Calculated properties

Crystal & Symmetry & Case & Functional & Remark & Effective mass of electrons [mₑ] \\
\hline
BaTiAs$_2$O$_8$ & P-3 & - & M11-L & doubtful & 2.89 \\
vacancy-ordered double perovskite caesium hexachloroplatinate & - & -0.8% uniaxial deformation along [110] & vdW-DF3-opt1 & doubtful & 0.71 \\
Cs$_2$K$_2$HgAs$_2$ & R-3m & - & r2SCAN+rVV10 & - & 0.32 \\
Al7PAs2Sb4 & R3m & - & hybrid DFT (HSE06) & - & 0.17 \\
NaAlS2 & P-3m1 & - & DFT-PBEsol & - & 0.46 \\
C$_{22}$H$_{32}$O$_4$ & P-1 & - & r2SCAN+D3(BJ)-ATM & - & 1.00 \\
CoIr3Sb4Se4 & R3 & - & DFT (r2SCAN) & - & 0.42 \\
LiBeGaCl4 & P21/m & - & r2SCAN+rVV10 & - & 1.10 \\
Tl6Ge2O7 & P-3 & - & DFT (r2SCAN) & - & 0.41 \\
oxide argyrodite Li$_6$PO$_5$Br & - & +1% equibiaxial strain in (001) & DFT-PBEsol & - & 0.54 \\
C12H7Cl4NO2S & P-1 & - & r2SCAN+rVV10 & - & 2.50 \\
CaBiO$_3$ & C2/m & - & DFT (r2SCAN) & - & 0.45 \\
PuBr$_2$Cl$_4$ & C2/m & - & r2SCAN+rVV10 & - & 9.90 \\
Zn2MnF6 & R3 & - & r2SCAN+U & - & 0.50 \\
Mg$_3$VN$_3$ & Cmcm & - & DFT (r2SCAN) & - & 0.25 \\
C4H12BrN & P4/nmm & - & r2SCAN+rVV10 & - & 0.79 \\
B-V$_2$O$_5$ & - & - & DFT (r2SCAN) & - & 1.40 \\
CO$_2$ phase III & - & at 4 GPa & DFT (LDA) & - & 1.12 \\
C$_8$H$_{20}$AlN$_3$ & P-1 & - & r2SCAN+rVV10 & - & 0.86 \\
C$_{11}$H$_{16}$N$_6$O$_6$ & P-1 & - & r2SCAN+rVV10 & - & 12.00 \\
Mn$_2$GaCr$_3$O$_8$ & R-3m & - & r2SCAN+U & - & 1.00 \\
Bi$_6$MgO$_8$(SO$_4$)$_2$ & C2 & - & DFT (r2SCAN) & - & 0.65 \\
MoO(P$_2$O$_7$) & Pnma & - & DFT (r2SCAN) & - & 1.30 \\
KFeTi$_2$O$_6$ & C2/c & - & r2SCAN+U & - & 4.80 \\